Simulation summary

formula	symmetry	functional	direct absorption onset at α = 1 μm⁻¹ [eV]	calculated absorption onset relative to the band gap [eV]	direct absorption onset at α = 10 μm⁻¹ [eV]	direct-transition absorption coefficient α(589 nm) [per μm]	ideal solar cell efficiency η (thickness L = 0.5 μm, direct absorption) [%]
C13H15NO3	P-1	r2SCAN+rVV10 shifted to the HSE06 gap	4.24	0.05	4.30	0.00	0.0
Ga2GeO5	Pnnm	r2SCAN shifted to the HSE06 gap	4.86	0.39	5.89	0.00	0.0